{"compound": "cubic rhenium(VI) oxide(1 0 0)", "system": "terminated by a half-occupied layer of O over ReO2", "method": "r²SCAN", "surface formation energy [J m⁻²]": 0.94}